At the r²SCAN+rVV10 level, amorphous Sn60In26Ga14 oxide (remark: a learned potential made the glass) shows a Cahill minimum lattice thermal conductivity at 300 K of 0.95 W/mK, a high-temperature k_min from the Cahill model of 1.1 W/mK, a longitudinal acoustic velocity of 5.20 km s⁻¹ and a shear-wave velocity VS of 2.61 km s⁻¹.

According to r²SCAN+rVV10, amorphous silver-germanium-selenium-sulfur (5 at.% Ag, 17 at.% Ge, 50 at.% Se and 28 at.% S) (remark: a learned potential made the glass; its conductivities tend to be high) has a Cahill minimum lattice thermal conductivity at 300 K of 0.29 W/mK, a high-temperature k_min from the Cahill model of 0.29 W/mK, a longitudinal acoustic velocity of 2.34 km s⁻¹ and a shear-wave velocity VS of 1.24 km s⁻¹.

According to r²SCAN+rVV10, amorphous In52Sn28Zn20 oxide (remark: a learned potential made the glass) has a Cahill minimum lattice thermal conductivity at 300 K of 0.92 W/mK, a high-temperature k_min from the Cahill model of 1.0 W/mK, a longitudinal acoustic velocity of 5.06 km s⁻¹ and a shear-wave velocity VS of 2.56 km s⁻¹.